Calculations on PrRuSi (P4/nmm) with r²SCAN yield a mean atoms-in-molecules (AIM) charge on Pr of 1.29 e, a mean atoms-in-molecules (AIM) charge on Ru of -1.01 e and a mean atoms-in-molecules (AIM) charge on Si of -0.28 e.
Calculations on Zr2NbPd9 (P4/mmm) with r²SCAN yield a mean atoms-in-molecules (AIM) charge on Zr of 1.81 e, a mean atoms-in-molecules (AIM) charge on Nb of 1.39 e and a mean atoms-in-molecules (AIM) charge on Pd of -0.56 e.
With r²SCAN+U, we obtain for La2NpO6 (C2/m) a mean atoms-in-molecules (AIM) charge on La of 2.15 e, a mean atoms-in-molecules (AIM) charge on Np of 2.85 e and a mean atoms-in-molecules (AIM) charge on O of -1.19 e.
Calculations on LaNb2Ru2 (I4/mmm) with r²SCAN yield a mean atoms-in-molecules (AIM) charge on La of 1.42 e, a mean atoms-in-molecules (AIM) charge on Nb of 0.86 e and a mean atoms-in-molecules (AIM) charge on Ru of -1.57 e.